DFT results

* Ga2IrSc [Cmcm, #63]: r2SCAN lattice parameter a 4.191 Å, b 9.643 Å, c lattice constant 6.617 Å, D_calc 9.355 g/cm^3, mean NN distance 2.593 Å, minimum atomic pair distance r_min 2.536 Å
* Zn2GaNO2 [Cmc21]: r2SCAN lattice parameter a 9.606 Å, b 5.590 Å, c lattice constant 5.230 Å, D_calc 5.830 g/cm^3, mean NN distance 1.919 Å